Computed values

compound  space group  theory  result
TlBH₄  F-43m  r2SCAN+rVV10  net magnetic moment 0.00 μB per formula unit
iron molybdenum chloride (FeMoCl₄)  I4/m  r2SCAN+U+rVV10  total magnetic moment per formula unit 0.00 μB